Computed values

When tetragonal Y2Pt3ZnAl4 (P-4m2, No. 115) is calculated with r²SCAN, the mean Bader charge (Y) is 1.79 e, the mean Bader charge (Pt) is -3.24 e, the mean Bader charge (Zn) is -0.69 e and the mean Bader charge (Al) is 1.71 e.
We ran r²SCAN on orthorhombic Ba4Pd3Ga (Pmm2, No. 25) and found that its mean Bader charge (Ba) is 1.12 e, its mean Bader charge (Pd) is -1.24 e and its mean Bader charge (Ga) is -0.77 e.